First-principles data

Within PBEsol, Ta4WRu in P4/mmm is found to have a unit-cell volume of 99.06 Å³ and a number of formula units Z of 1.
Cd<sub>4</sub>SSe<sub>3</sub> in P3m1 was studied in PET-OMat-S (machine-learned potential), where its unit-cell volume equals 231.5 Å³, its number of formula units Z equals 1 and its volume per atom equals 28.94 Å³.
Mo<sub>3</sub>Ga<sub>8</sub> intermetallic in C2/m was studied in r2SCAN, where its unit-cell volume equals 330.7 Å³, its number of formula units Z equals 2 and its volume per atom equals 15.03 Å³.
CuGaO2 in P3m1 was studied in PBE, where its unit-cell volume (Z = 1) equals 50.08 Å³.